Calculated properties

trigonal LaYSiI (space group No. 156)
functional: r²SCAN
volume of the unit cell: 125.7 Å³
number of atoms in the cell: 4

tetragonal Ta5Hf4Ni (space group No. 123)
functional: HISS
unit-cell volume (Z = 1): 191.9 Å³

tetragonal KScO2 (space group No. 141)
functional: PBEsol
unit cell volume (16 atoms): 220.5 Å³

monoclinic LaHf3TaO10 (space group No. 8)
functional: PBE
unit cell volume: 442.5 Å³
number of atoms in the cell: 30

monoclinic Pb6Se4S (space group No. 5)
functional: r²SCAN
unit cell volume: 661.2 Å³
number of atoms in the cell: 22
volume per atom: 30.05 Å³

tetragonal Sc3Ru2Pt (space group No. 123)
functional: r²SCAN
cell volume (Z = 1): 100.0 Å³
volume per atom: 16.67 Å³

tetragonal AgAuF4 (silver tetrafluoroaurate) (space group No. 127)
functional: r²SCAN
unit cell volume (Z = 2): 177.1 Å³
volume per atom: 14.76 Å³

Ag3Al7O12 (space group P-31m)
functional: r²SCAN
unit-cell volume (Z = 1): 222.9 Å³
volume per atom: 10.13 Å³

monoclinic Mg7Si4O14(OH)2 (space group No. 5)
functional: vdW-DF-cx
unit cell volume (58 atoms): 546.9 Å³

NiAs-type IrSn (space group P63/mmc)
functional: MACE-MPA-0 (machine-learned potential)
unit-cell volume: 79.81 Å³
number of formula units Z: 2

orthorhombic InAl2P3 (space group No. 44)
functional: r2SCAN+rVV10
volume of the conventional unit cell: 262.9 Å³
number of formula units Z: 2

Sr2CaNSb (space group P4/mmm)
functional: LAK
unit cell volume: 134.9 Å³
number of atoms in the cell: 5
volume per atom: 26.98 Å³

Cs2Mg3VF12 (space group C2/m)
functional: r2SCAN+U
conventional cell volume (36 atoms): 549.7 Å³

rhombohedral Ba2Pt (space group No. 166)
functional: r2SCAN+rVV10
conventional cell volume (hexagonal axes, 9 atoms): 399.7 Å³
volume per atom: 44.41 Å³

hexagonal Ti2Zn (space group No. 189)
functional: HSE06
remark: doubtful: it relaxed to a cell whose proportions differ from the given one's by over 8%
unit cell volume: 98.92 Å³
number of atoms in the cell: 6

K4Pd2TeSe3 (space group Cm)
functional: PBEsol
unit cell volume: 555.6 Å³
number of formula units Z: 2